| formula | symmetry | method | result |
|---|---|---|---|
| Gd2Cl3 | C2/m | r²SCAN+rVV10 | electron mass (along b) 1.5 m_e; electron mass (at 8° from c) 22 m_e |
| SrCu4S3 | Cmcm | r2SCAN | electron mass (along c) 0.18 m_e; electron mass (along b) 0.42 m_e; electron mass (along a) 0.56 m_e |